Simulation summary

With DFT-r2SCAN, we obtain for Y2CdGa3Ge (Cmmm) a total magnetic moment of 0.00 μB per formula unit.

Calculations on SmCoGe (P4/nmm) with PBEsol+SOC (remark: other calculations of this phase find no net moment) yield a net moment of 6.01 μB/formula unit.

With DFT-PBE, we obtain for Co21B6Ge2 (Fm-3m) a net magnetic moment of 19.81 μB per formula unit.

Calculations on Na2MgC4 (P-4m2) with DFT-r2SCAN yield a net magnetic moment of 0.00 μB/formula unit.

With DFT-r2SCAN, we obtain for Ba3Ag2PuO9 (P-3m1) a net moment per formula unit of 0.00 μB.

With DFT (LDA), we obtain for β-iron monoboride (Pnma) a net moment of 1.25 μB/formula unit.

With r²SCAN+U, we obtain for Li2CoMn(PO4)2 (P21/m) a total magnetic moment per formula unit of 0.00 μB.

Calculations on Ge(SeO3)2 (P2_1/c) with DFT-r2SCAN yield a total magnetic moment of 0.00 μB per formula unit.

Calculations on Zr2Nb2Si4Sb2SeS (P4mm) with DFT-r2SCAN yield a net moment per formula unit of 0.00 μB.

With DFT-r2SCAN, we obtain for C15 ZrV2 (Fd-3m) (remark: the magnetic order is undecided) a magnetic moment per formula unit of 0.00 μB.

Calculations on CrP4 (chromium tetraphosphide) (C2/c) with vdW-DF3-opt2 yield a total spin moment of 0.00 μB/formula unit.

With DFT-r2SCAN, we obtain for ZrNbC2 (R-3m) a magnetic moment per formula unit of 0.00 μB.